Calculated properties

Task: estimate the r2SCAN meta-GGA result for Ca2Pt4Al3Ge in P-4m2.
Answer: ΔE<sub>hull</sub> 43 meV atom⁻¹, cohesive energy 5.18 eV atom⁻¹, DOS at the Fermi level 0.51 per eV per atom, unenhanced Sommerfeld coefficient γ 12.1 mJ/(mol K²), crystal density 9.03 g/cm^3 and formation energy E<sub>f</sub> calculated with spin–orbit coupling (SOC) -1.008 eV atom⁻¹

Q: What does r2SCAN meta-GGA give for Y4Rh3Au in P4/mmm?
A: The ΔE<sub>hull</sub> is 33 meV atom⁻¹, the cohesive energy is 5.39 eV atom⁻¹, the DOS at the Fermi level is 0.59 per eV per atom, the unenhanced Sommerfeld coefficient γ is 11.04 mJ/(mol K²), the crystal density is 8.63 g/cm^3 and the formation energy E<sub>f</sub> calculated with spin–orbit coupling (SOC) is -0.868 eV atom⁻¹.

Task: estimate the r2SCAN meta-GGA result for SrMnAgP in P4/nmm.
Answer: ΔE<sub>hull</sub> 67 meV atom⁻¹, cohesive energy 3.50 eV atom⁻¹, DOS at the Fermi level 0.36 per eV per atom, unenhanced Sommerfeld coefficient γ 3.36 mJ/(mol K²) and crystal density 5.30 g/cm^3

Q: What does r2SCAN meta-GGA give for Mg5In4Sn in P4/mmm?
A: The ΔE<sub>hull</sub> is 38 meV atom⁻¹, the cohesive energy is 2.27 eV atom⁻¹, the DOS at the Fermi level is 0.35 per eV per atom, the unenhanced Sommerfeld coefficient γ is 8.1 mJ/(mol K²), the crystal density is 5.09 g/cm^3 and the formation energy E<sub>f</sub> calculated with spin–orbit coupling (SOC) is -0.127 eV atom⁻¹.

Q: What does r2SCAN meta-GGA give for Ni<sub>2</sub>Hf<sub>6</sub>N in C2/m?
A: The ΔE<sub>hull</sub> is 15 meV atom⁻¹, the cohesive energy is 6.50 eV atom⁻¹, the DOS at the Fermi level is 0.69 per eV per atom, the unenhanced Sommerfeld coefficient γ is 14.58 mJ/(mol K²), the crystal density is 12.88 g/cm^3 and the formation energy E<sub>f</sub> calculated with spin–orbit coupling (SOC) is -0.701 eV atom⁻¹.

Q: What does r²SCAN+rVV10 give for IrBr<sub>2</sub>F<sub>2</sub> in Cmmm?
A: The ΔE<sub>hull</sub> is 0.0 meV atom⁻¹, the cohesive energy is 3.47 eV atom⁻¹, the DOS at the Fermi level is 0.39 per eV per atom, the unenhanced Sommerfeld coefficient γ is 4.60 mJ/(mol K²), the crystal density is 7.28 g/cm^3 and the formation energy E<sub>f</sub> calculated with spin–orbit coupling (SOC) is -1.017 eV atom⁻¹.

Q: What does r2SCAN meta-GGA give for MnZn<sub>2</sub>AgSe<sub>4</sub> in I-42m?
A: The ΔE<sub>hull</sub> is 58 meV atom⁻¹, the cohesive energy is 3.03 eV atom⁻¹, the DOS at the Fermi level is 0.32 per eV per atom, the unenhanced Sommerfeld coefficient γ is 6.08 mJ/(mol K²) and the crystal density is 5.30 g/cm^3.

Task: estimate the r2SCAN meta-GGA result for La2CuAl2 in C2/m.
Answer: ΔE<sub>hull</sub> 49 meV atom⁻¹, cohesive energy 4.16 eV atom⁻¹, DOS at the Fermi level 0.72 per eV per atom, unenhanced Sommerfeld coefficient γ 8.50 mJ/(mol K²) and crystal density 5.51 g/cm^3

Q: What does r2SCAN meta-GGA give for Ag5TeS6 in C2/m?
A: The ΔE<sub>hull</sub> is 60 meV atom⁻¹, the cohesive energy is 2.90 eV atom⁻¹, the DOS at the Fermi level is 0.57 per eV per atom, the unenhanced Sommerfeld coefficient γ is 16.2 mJ/(mol K²), the crystal density is 6.14 g/cm^3 and the formation energy E<sub>f</sub> calculated with spin–orbit coupling (SOC) is -0.033 eV atom⁻¹.

Task: estimate the r2SCAN meta-GGA result for Pt<sub>4</sub>Ca<sub>2</sub>GeSi<sub>3</sub> in P-4m2.
Answer: ΔE<sub>hull</sub> 8 meV atom⁻¹, cohesive energy 5.44 eV atom⁻¹, DOS at the Fermi level 0.39 per eV per atom, unenhanced Sommerfeld coefficient γ 9.1 mJ/(mol K²), crystal density 9.54 g/cm^3 and formation energy E<sub>f</sub> calculated with spin–orbit coupling (SOC) -0.950 eV atom⁻¹

Task: estimate the r2SCAN meta-GGA result for Sc6Pt2C in P21/c.
Answer: ΔE<sub>hull</sub> 23 meV atom⁻¹, cohesive energy 5.66 eV atom⁻¹, DOS at the Fermi level 0.88 per eV per atom, unenhanced Sommerfeld coefficient γ 18.54 mJ/(mol K²), crystal density 6.39 g/cm^3 and formation energy E<sub>f</sub> calculated with spin–orbit coupling (SOC) -0.869 eV atom⁻¹

Q: What does r2SCAN meta-GGA give for AuLaAs<sub>2</sub> in Pnma?
A: The ΔE<sub>hull</sub> is 10 meV atom⁻¹, the cohesive energy is 4.20 eV atom⁻¹, the DOS at the Fermi level is 0.13 per eV per atom, the unenhanced Sommerfeld coefficient γ is 1.20 mJ/(mol K²), the crystal density is 8.83 g/cm^3 and the formation energy E<sub>f</sub> calculated with spin–orbit coupling (SOC) is -0.931 eV atom⁻¹.

Task: estimate the r2SCAN meta-GGA result for AlGaAg<sub>2</sub>La<sub>4</sub> in R-3m.
Answer: ΔE<sub>hull</sub> 39 meV atom⁻¹, cohesive energy 3.87 eV atom⁻¹, DOS at the Fermi level 0.89 per eV per atom, unenhanced Sommerfeld coefficient γ 16.72 mJ/(mol K²) and crystal density 6.46 g/cm^3

Q: What does r2SCAN meta-GGA give for ScNiIr2B in P4/mmm?
A: The ΔE<sub>hull</sub> is 62 meV atom⁻¹, the cohesive energy is 6.51 eV atom⁻¹, the DOS at the Fermi level is 0.12 per eV per atom, the unenhanced Sommerfeld coefficient γ is 1.35 mJ/(mol K²), the crystal density is 12.54 g/cm^3 and the formation energy E<sub>f</sub> calculated with spin–orbit coupling (SOC) is -0.661 eV atom⁻¹.

Task: estimate the r²SCAN+U+rVV10 result for TlAgMnBr5 in C2/c.
Answer: ΔE<sub>hull</sub> 95 meV atom⁻¹, DOS at the Fermi level 0.28 per eV per atom, unenhanced Sommerfeld coefficient γ 5.28 mJ/(mol K²), crystal density 5.27 g/cm^3 and formation energy E<sub>f</sub> calculated with spin–orbit coupling (SOC) -0.734 eV atom⁻¹

Task: estimate the r²SCAN+U result for NpAg<sub>3</sub>Rb<sub>4</sub>Br<sub>12</sub> in Im-3m.
Answer: ΔE<sub>hull</sub> 33 meV atom⁻¹, DOS at the Fermi level 0.17 per eV per atom, unenhanced Sommerfeld coefficient γ 8.2 mJ/(mol K²), crystal density 4.54 g/cm^3 and N(E<sub>F</sub>) with SOC 0.18 per eV per atom

Q: What does r²SCAN+rVV10 give for Ba<sub>6</sub>S<sub>2</sub>I<sub>3</sub>Br in C2/m?
A: The ΔE<sub>hull</sub> is 25 meV atom⁻¹, the cohesive energy is 4.05 eV atom⁻¹, the DOS at the Fermi level is 0.48 per eV per atom, the unenhanced Sommerfeld coefficient γ is 13.4 mJ/(mol K²), the crystal density is 5.04 g/cm^3 and the formation energy E<sub>f</sub> calculated with spin–orbit coupling (SOC) is -1.927 eV atom⁻¹.

Task: estimate the r2SCAN meta-GGA result for Pd<sub>4</sub>IrSc<sub>5</sub> in P4/mmm.
Answer: ΔE<sub>hull</sub> 9 meV atom⁻¹, cohesive energy 5.32 eV atom⁻¹, DOS at the Fermi level 0.56 per eV per atom, unenhanced Sommerfeld coefficient γ 13.2 mJ/(mol K²), crystal density 7.95 g/cm^3 and formation energy E<sub>f</sub> calculated with spin–orbit coupling (SOC) -0.946 eV atom⁻¹

Q: What does r2SCAN meta-GGA give for CuYLaSi<sub>3</sub> in Fmmm?
A: The ΔE<sub>hull</sub> is 8 meV atom⁻¹, the cohesive energy is 5.12 eV atom⁻¹, the DOS at the Fermi level is 0.29 per eV per atom, the unenhanced Sommerfeld coefficient γ is 4.14 mJ/(mol K²) and the crystal density is 5.17 g/cm^3.

Task: estimate the r2SCAN meta-GGA result for Au<sub>3</sub>CaBa in Cmcm.
Answer: ΔE<sub>hull</sub> 11 meV atom⁻¹, cohesive energy 3.70 eV atom⁻¹, DOS at the Fermi level 0.41 per eV per atom, unenhanced Sommerfeld coefficient γ 4.90 mJ/(mol K²), crystal density 9.40 g/cm^3 and formation energy E<sub>f</sub> calculated with spin–orbit coupling (SOC) -0.809 eV atom⁻¹

Task: estimate the r2SCAN meta-GGA result for IrK<sub>6</sub>F<sub>12</sub> in R-3.
Answer: ΔE<sub>hull</sub> 68 meV atom⁻¹, cohesive energy 3.59 eV atom⁻¹, DOS at the Fermi level 0.79 per eV per atom, unenhanced Sommerfeld coefficient γ 35.5 mJ/(mol K²), crystal density 2.74 g/cm^3 and atomisation energy per atom including spin-orbit effects 3.55 eV atom⁻¹

Task: estimate the r2SCAN meta-GGA result for SrIrPdSn2 in P4/nmm.
Answer: ΔE<sub>hull</sub> 0.0 meV atom⁻¹, cohesive energy 4.56 eV atom⁻¹, DOS at the Fermi level 0.51 per eV per atom, unenhanced Sommerfeld coefficient γ 6.00 mJ/(mol K²), crystal density 9.06 g/cm^3 and formation energy E<sub>f</sub> calculated with spin–orbit coupling (SOC) -0.640 eV atom⁻¹

Q: What does r2SCAN meta-GGA give for Pd<sub>5</sub>FeV<sub>2</sub> in Pbam?
A: The ΔE<sub>hull</sub> is 9 meV atom⁻¹, the cohesive energy is 4.58 eV atom⁻¹, the DOS at the Fermi level is 0.64 per eV per atom, the unenhanced Sommerfeld coefficient γ is 12.00 mJ/(mol K²) and the crystal density is 10 g/cm^3.

Task: estimate the r²SCAN+U result for Mn<sub>11</sub>Cu<sub>7</sub>O<sub>24</sub> in P1.
Answer: ΔE<sub>hull</sub> 26 meV atom⁻¹, DOS at the Fermi level 0.18 per eV per atom, unenhanced Sommerfeld coefficient γ 18.1 mJ/(mol K²) and crystal density 5.44 g/cm^3